Task: estimate the PBE result for Pb₂GeSiO₈ (space group Pmmm).
Answer: unit cell volume 140.0 Å³ and number of atoms in the cell 12

Q: What does r²SCAN give for Ag₂ScMg (space group P4/mmm)?
A: The volume of the unit cell is 76.34 Å³ and the number of atoms in the cell is 4.

Q: What does r2SCAN+rVV10 give for Al₃PrC₃ (space group P6₃/mmc)?
A: The unit cell volume (Z = 2) is 185.1 Å³.

Q: What does r2SCAN+rVV10 give for BiZn2RhO5 (space group Pmc21)?
A: The conventional cell volume is 909.4 Å³ and the number of atoms in the cell is 72.

Q: What does r2SCAN+rVV10+SOC give for SnTe₂ (space group P6₃/mmc)?
A: The unit-cell volume (6 atoms) is 186.6 Å³.

Task: estimate the PBE result for Cu₄Br₃Cl (space group Pm3̄m).
Answer: unit-cell volume 153.9 Å³ and number of formula units Z 1

Task: estimate the HSE06 result for FeF4 (space group I41/a).
Answer: unit cell volume (Z = 8) 556.0 Å³

Q: What does rMS-RPBEl give for HgV₃ (space group Pm3̄n) (remark: doubtful)?
A: The cell volume (8 atoms) is 120.8 Å³ and the volume per atom is 15.09 Å³.

Q: What does PBE+D3(BJ) give for GaAuH₄ (space group Cmmm)?
A: The volume of the unit cell is 130.3 Å³ and the number of atoms in the cell is 12.

Q: What does MACE-MPA-0+D3(BJ) (machine-learned potential) give for Ge₃SnO₈ (space group C2/m)?
A: The volume of the unit cell is 245.4 Å³ and the number of formula units Z is 2.

Task: estimate the r²SCAN result for RuTi₃ (space group Immm).
Answer: volume of the unit cell 125.4 Å³ and number of formula units Z 2

Task: estimate the r2SCAN+D3(BJ) result for GeS2 (space group P63/mmc).
Answer: volume of the unit cell 111.6 Å³ and number of atoms in the cell 6